Simulation summary

Pt3Zn (I4/mmm) by r2SCAN => CIELAB lightness L* 87, a* -2, b* value 5, CIELAB chroma C* 5
LaMgNiAl intermetallic (No. 36) by r2SCAN => CIELAB lightness L* 80, a* -2, b* value 0.00, CIELAB chroma C* 2